{"compound": "CrTiTe4", "space_group": "P2/m", "method": "r²SCAN+rVV10", "average Bader volume per Cr atom [Å3]": 11.9, "average Bader volume per Ti atom [Å3]": 10.8, "average Bader volume per Te atom [Å3]": 35.5}
{"compound": "Lu2Ir3Si5", "space_group": "Ibam, no. 72", "method": "r²SCAN", "average Bader volume per Lu atom [Å3]": 13.9, "average Bader volume per Ir atom [Å3]": 24.0, "average Bader volume per Si atom [Å3]": 12.3}
{"compound": "fluorosulfonic acid", "space_group": "P2_12_12_1, no. 19", "method": "r²SCAN+rVV10", "average Bader volume per H atom [Å3]": 1.3, "average Bader volume per S atom [Å3]": 3.6, "average Bader volume per O atom [Å3]": 16.8, "average Bader volume per F atom [Å3]": 14.4}
{"compound": "MgFe5Rh6", "space_group": "Immm, no. 71", "method": "r²SCAN", "average Bader volume per Mg atom [Å3]": 4.8, "average Bader volume per Fe atom [Å3]": 10.5, "average Bader volume per Rh atom [Å3]": 17.6}
{"compound": "Zn2In2Sn", "space_group": "P2/m, no. 10", "method": "r²SCAN", "average Bader volume per Zn atom [Å3]": 17.4, "average Bader volume per In atom [Å3]": 24.6, "average Bader volume per Sn atom [Å3]": 28.4}
{"compound": "La6Ag3Au", "space_group": "P2_1/m, no. 11", "method": "r²SCAN", "average Bader volume per La atom [Å3]": 27.4, "average Bader volume per Ag atom [Å3]": 32.2, "average Bader volume per Au atom [Å3]": 36.9}
{"compound": "NaCe(CO3)2", "space_group": "Pmc2_1, no. 26", "method": "r²SCAN+U", "average Bader volume per Na atom [Å3]": 8.0, "average Bader volume per Ce atom [Å3]": 17.0, "average Bader volume per C atom [Å3]": 3.3, "average Bader volume per O atom [Å3]": 14.3}
{"compound": "HfRu3Ga2", "space_group": "P-3m1, no. 164", "method": "r²SCAN", "average Bader volume per Hf atom [Å3]": 11.7, "average Bader volume per Ru atom [Å3]": 17.2, "average Bader volume per Ga atom [Å3]": 12.0}
{"compound": "Sr2YAg5S6", "space_group": "C2/m, no. 12", "method": "r²SCAN", "average Bader volume per Ag atom [Å3]": 19.9, "average Bader volume per Sr atom [Å3]": 18.8, "average Bader volume per Y atom [Å3]": 14.5, "average Bader volume per S atom [Å3]": 26.4}
{"compound": "fcc cesium", "method": "r²SCAN", "average Bader volume per Cs atom [Å3]": 122.9}
{"compound": "CsCo2S2", "space_group": "I4/mmm", "method": "r²SCAN", "average Bader volume per Cs atom [Å3]": 31.5, "average Bader volume per Co atom [Å3]": 12.0, "average Bader volume per S atom [Å3]": 24.2}
{"compound": "GdIn3S6", "space_group": "P2_1/m, no. 11", "method": "r²SCAN", "average Bader volume per Gd atom [Å3]": 16.3, "average Bader volume per In atom [Å3]": 15.5, "average Bader volume per S atom [Å3]": 26.0}
{"compound": "Mg3CrN3", "space_group": "Cmcm", "method": "r²SCAN", "average Bader volume per Mg atom [Å3]": 5.2, "average Bader volume per Cr atom [Å3]": 15.4, "average Bader volume per N atom [Å3]": 16.7}
{"compound": "Hf3In5", "space_group": "Cmmm, no. 65", "method": "r²SCAN", "average Bader volume per Hf atom [Å3]": 18.5, "average Bader volume per In atom [Å3]": 23.6}
{"compound": "dibarium silicide", "space_group": "P-62m, no. 189", "method": "r²SCAN", "average Bader volume per Ba atom [Å3]": 32.8, "average Bader volume per Si atom [Å3]": 49.1}
{"compound": "lithium orthoniobate", "space_group": "I-43m, no. 217", "method": "r²SCAN", "average Bader volume per Li atom [Å3]": 2.9, "average Bader volume per Nb atom [Å3]": 9.0, "average Bader volume per O atom [Å3]": 14.1}
{"compound": "Ba2PdPaO6", "space_group": "P4/mmm, no. 123", "method": "r²SCAN", "average Bader volume per Ba atom [Å3]": 23.3, "average Bader volume per Pd atom [Å3]": 12.2, "average Bader volume per Pa atom [Å3]": 15.1, "average Bader volume per O atom [Å3]": 13.6}
{"compound": "TiSnS2", "space_group": "P3m1", "method": "r²SCAN+rVV10", "average Bader volume per Ti atom [Å3]": 8.9, "average Bader volume per Sn atom [Å3]": 27.3, "average Bader volume per S atom [Å3]": 23.2}
{"compound": "Sc2VPt9", "space_group": "P4/mmm", "method": "r²SCAN", "average Bader volume per Sc atom [Å3]": 9.1, "average Bader volume per V atom [Å3]": 9.2, "average Bader volume per Pt atom [Å3]": 17.5}
{"compound": "Y4ZnSe3", "space_group": "Pm-3m, no. 221", "method": "r²SCAN", "average Bader volume per Y atom [Å3]": 16.6, "average Bader volume per Zn atom [Å3]": 32.4, "average Bader volume per Se atom [Å3]": 31.7}
{"compound": "C10H12N2O2S", "space_group": "P-1, no. 2", "method": "r²SCAN+rVV10", "average Bader volume per C atom [Å3]": 9.5, "average Bader volume per H atom [Å3]": 6.0, "average Bader volume per O atom [Å3]": 15.4, "average Bader volume per N atom [Å3]": 13.9, "average Bader volume per S atom [Å3]": 32.1}
{"compound": "Pr5Ru19P12", "space_group": "P-62m, no. 189", "method": "r²SCAN", "average Bader volume per Pr atom [Å3]": 17.7, "average Bader volume per Ru atom [Å3]": 15.5, "average Bader volume per P atom [Å3]": 13.9}
{"compound": "B2 ScRu", "space_group": "Pm-3m", "method": "r²SCAN", "average Bader volume per Sc atom [Å3]": 10.0, "average Bader volume per Ru atom [Å3]": 22.6}
{"compound": "Co2RuInN", "space_group": "P4/mmm, no. 123", "method": "r²SCAN", "average Bader volume per Co atom [Å3]": 11.0, "average Bader volume per Ru atom [Å3]": 15.2, "average Bader volume per In atom [Å3]": 15.4, "average Bader volume per N atom [Å3]": 8.0}